Cd2Hg2Se3Te [P3m1] by Stillinger-Weber (force field) → volume 29.4 Å³ per atom
H2AlI5 [P1] by HSE06+BSE → binding energy of the lowest direct exciton 1.303 eV, energy of the lowest bright exciton 3.600 eV, refractive index at 589 nm with excitons 2.110